Ti₃N₃ICl₂ [Pmmm] was studied in optB86b-vdW, where its cell volume V (Z = 1) equals 159.0 Å³ and its volume per atom equals 17.67 Å³.
Within r2SCAN meta-GGA, MnCo4Ga5 [P4/mmm] (remark: doubtful) is found to have a conventional cell volume (Z = 1) of 120.4 Å³ and a volume per atom of 12.04 Å³.
Within SevenNet-l3i5 (machine-learned potential), La₂Si [Cmcm] (remark: doubtful: it relaxed to a cell whose proportions differ from the given one's by over 8%) is found to have a cell volume of 359.2 Å³ and a number of atoms in the cell of 12.
Within MS2, NaCl-type YbTe is found to have a cell volume of 245.0 Å³, a number of formula units Z of 4 and a volume per atom of 30.63 Å³.